Computed values

According to DFT (PBEsol), Al3NiNb2 (R-3m, No. 166) has a unit cell volume (hexagonal axes, Z = 3) of 263.4 Å³.
According to DFT (r2SCAN), VTi8B18 (P6/mmm, No. 191) has a unit cell volume (27 atoms) of 227.3 Å³.
According to DFT (r2SCAN), Fe2Sr2As2N (C2/m, No. 12) has a volume of the conventional unit cell of 255.7 Å³, a number of formula units Z of 2 and a volume per atom of 18.26 Å³.
According to DFT (PBEsol), Hf2O (P-3m1, No. 164) (remark: doubtful: two programs disagree under PBEsol) has a conventional cell volume (3 atoms) of 44.78 Å³.
At the DFT (r2SCAN) level, ZnBe2Si3N6 (C2) shows a conventional cell volume of 430.1 Å³ and a number of atoms in the cell of 48.
At the hybrid DFT (HSE06) level, Ti16Sr15TeO48 (Fmm2, No. 42) shows a unit cell volume of 3824 Å³ and a number of atoms in the cell of 320.
At the hybrid DFT (HSE06) level, CaMgHfZrN4 (P2/m) shows a unit-cell volume (8 atoms) of 98.30 Å³ and a volume per atom of 12.29 Å³.
At the DFT (PBEsol) level, Ta2Ti (P63/mmc, No. 194) shows a volume of the unit cell of 219.2 Å³ and a number of atoms in the cell of 12.
According to DFT (PBEsol), SrNa4CS (P-6m2, No. 187) has a unit-cell volume (7 atoms) of 163.0 Å³.
At the r2SCAN+rVV10 level, lanthanum dititanate (La2Ti2O7) (Cmc21, No. 36) shows a conventional cell volume of 551.8 Å³ and a number of formula units Z of 4.
At the PET-OMAD-S (machine-learned potential) level, BaZnBiBr (R-3m) shows a unit cell volume (hexagonal axes, Z = 6) of 794.9 Å³.
According to DFT (PBE), NiBi2 (C2/m) has a unit cell volume (Z = 4) of 292.9 Å³ and a volume per atom of 24.41 Å³.
At the r2SCAN+rVV10 level, Li2AlCl5 (P21) shows a unit-cell volume (Z = 2) of 379.0 Å³.
According to DFT (PBEsol), NiCoCaSiGe (P4mm, No. 99) has a volume of the conventional unit cell (Z = 4) of 305.1 Å³.
According to r2SCAN+rVV10, Cu3Au-type Ir3Ti has a volume of the conventional unit cell of 56.63 Å³ and a number of formula units Z of 1.
At the DFT (r2SCAN) level, Zr3Ge4 (Cmcm) shows a cell volume V (Z = 4) of 526.3 Å³ and a volume per atom of 18.80 Å³.